Simulation summary

DFT-r2SCAN run on Cs2AlTe3O12 (R-3m) finished: total spin magnetic moment with spin-orbit coupling = 1.00 μB per formula unit
DFT-r2SCAN run on CuZnP4O12 (C2/c, no. 15) finished: magnetic moment per atom = 0.00 μ_B/atom
r2SCAN+rVV10 run on Y3MgO (Pm-3m, no. 221) finished: volume = 22.4 Å³/atom
SevenNet-l3i5+D3(BJ) (machine-learned potential) run on GaAlN2 (P3m1), +2.4% biaxial strain in the (10-10) plane finished: ΔE vs. the undeformed cell = 14.15 meV atom⁻¹, average of the two in-plane principal stresses (tension taken as positive) = 8.437 GPa